Computed values

Formula	Method	Slope of E_g(T) at 300 K from lattice expansion alone [meV/K]	Zero-point lattice expansion (ZPLE) contribution to the band gap ZPR [meV]	Thermal expansion contribution to the band gap renormalization at 300 K (including zero-point expansion) [meV]
orthorhombic Ca₃AsN	r²SCAN	0.08	14	31